First-principles data

PbGe (Pmma); PBEsol (remark: doubtful: it relaxed to a cell whose proportions differ from the given one's by over 8%); volume 31.4 Å³ per atom